[r2SCAN+rVV10] EuMg5Bi2Sb2 in P-3m1: theoretical whole band gap of the insulating spin = 0.72 eV
[r2SCAN] Cs₂AlTe₃O₁₂ in R3̄m, rhombohedral: theoretical whole band gap of the insulating spin = 2.24 eV
[r2SCAN+U+rVV10] CuMn3O8 in R-3m: theoretical whole band gap of the insulating spin = 0.69 eV
[r2SCAN+U] CeAm2O4 in Pbam: theoretical whole band gap of the insulating spin = 4.09 eV
[r2SCAN] Eu₃N₂Cl in P6₃/mmc, hexagonal: theoretical whole band gap of the insulating spin = 2.34 eV
[r2SCAN] Rb₄KHg₃F₁₂ in Im3̄m, cubic: theoretical whole band gap of the insulating spin = 2.94 eV
[r2SCAN] TiRhZn₄ in F4̄3m, cubic: theoretical whole band gap of the insulating spin = 0.52 eV